Crystal  Symmetry  Method  Result
B2 TmCd  -  r2SCAN  volume of the unit cell 51.81 Å³; number of formula units Z 1; volume per atom 25.91 Å³
Cs2LiRhF6  P-3m1  r2SCAN  volume of the unit cell (Z = 1) 172.0 Å³; volume per atom 17.20 Å³
HfGeO4  I41/amd  MACE-MPA-0 (machine-learned potential)  volume of the unit cell 284.6 Å³; number of formula units Z 4
Na2In3Br5  C2/m  GAM  volume of the unit cell (Z = 2) 721.6 Å³; volume per atom 36.08 Å³
Na6BiH2Br  P6_3/mmc  r2SCAN+rVV10  volume of the unit cell 422.2 Å³; number of atoms in the cell 20; volume per atom 21.11 Å³
Te2Se  P3m1  r2SCAN+rVV10  volume of the unit cell (3 atoms) 90.75 Å³
YSF  C2/m  r2SCAN  volume of the unit cell 233.2 Å³; number of atoms in the cell 12
In2GaAlP4  Pm  PBEsol  volume of the unit cell 181.1 Å³; number of formula units Z 1
Ga2AlInAs3Sb  Cm  PBEsol  volume of the unit cell 406.6 Å³; number of formula units Z 2
CsKAgSb  Ama2  PBEsol  volume of the unit cell 592.9 Å³; number of atoms in the cell 16; volume per atom 37.06 Å³
wolframite InNbO4  -  r2SCAN  volume of the unit cell (Z = 2) 145.2 Å³
Li3Ni4Si2  P-3m1  r2SCAN  volume of the unit cell (9 atoms) 96.57 Å³
Ta6AuSb  Pm-3  SevenNet-0 (machine-learned potential)  volume of the unit cell 148.0 Å³; number of formula units Z 1
Ta3W3N4  P4mm  MACE-MPA-0 (machine-learned potential)  volume of the unit cell 117.0 Å³; number of atoms in the cell 10
MgCuSn  F-43m  PBEsol  volume of the unit cell 232.9 Å³; number of atoms in the cell 12
CaIn2O4  Pnma  r2SCAN  volume of the unit cell (28 atoms) 352.0 Å³